First-principles data

We ran DFT-r2SCAN on Pb3GeSi6 (R3m, #160) and found that its cell volume (hexagonal axes) is 776.7 Å³ and its number of atoms in the cell is 30.

When MnCuP (P-62m, #189) is calculated with DFT-r2SCAN, the unit cell volume (9 atoms) is 121.3 Å³.

We ran DFT-PBEsol on SrCuAgSiSSe3 (P1, #1) and found that its conventional cell volume is 179.0 Å³ and its number of atoms in the cell is 8.

When LiFe2NbO6 (R-3, #148) is calculated with r2SCAN+U, the volume of the conventional unit cell (hexagonal axes, Z = 3) is 341.4 Å³ and the volume per atom is 11.38 Å³.

When CuSO4 (C2/c, #15) is calculated with DFT-r2SCAN, the unit cell volume is 307.2 Å³ and the number of atoms in the cell is 24.

When Mg2Hf2Pt4SbAs3 (C2, #5) is calculated with PET-OMAD-S (machine-learned potential), the unit-cell volume is 468.5 Å³ and the number of formula units Z is 2.

We ran SevenNet-l3i5 (machine-learned potential) on Pt5ZnAl2 (Cmmm, #65) and found that its unit cell volume is 237.1 Å³, its number of formula units Z is 2 and its volume per atom is 14.82 Å³.

We ran DFT-r2SCAN on ZrOS (P213) and found that its volume of the conventional unit cell (12 atoms) is 187.4 Å³.

We ran DFT-PBEsol on L11 NiCu and found that its volume of the unit cell (hexagonal axes, 6 atoms) is 64.66 Å³.

When Li2PtBi (F-43m, #216) is calculated with r2SCAN+rVV10, the conventional cell volume is 271.4 Å³, the number of atoms in the cell is 16 and the volume per atom is 16.96 Å³.

We ran PET-MAD-S 1.6 (machine-learned potential) on B1 SnC and found that its unit cell volume is 106.8 Å³ and its number of formula units Z is 4.

We ran DFT-r2SCAN on Ca2Ti6O11N2 (Cm, #8) and found that its volume of the conventional unit cell is 516.2 Å³ and its number of formula units Z is 2.